DFT results

| crystal | theory | remark | result |
|---|---|---|---|
| amorphous Ta75La25 oxide | r²SCAN+rVV10 | a learned potential made the glass; this method failed its lab check; its conductivities tend to be low | vibrational thermal conductivity at 100 K in the Allen–Feldman model 0.365 W/m-K; vibrational thermal conductivity at 150 K in the Allen–Feldman model 0.487 W/m-K; vibrational thermal conductivity at 200 K in the Allen–Feldman model 0.577 W/m-K; vibrational thermal conductivity at 250 K in the Allen–Feldman model 0.642 W/m-K; vibrational thermal conductivity at 400 K in the Allen–Feldman model 0.750 W/m-K; vibrational thermal conductivity at 500 K in the Allen–Feldman model 0.785 W/m-K |
| amorphous 71Al2O3·29B2O3 | r²SCAN+rVV10 | a learned potential made the glass; this method failed its lab check; its conductivities tend to be low | vibrational thermal conductivity at 600 K in the Allen–Feldman model 1.53 W/m-K |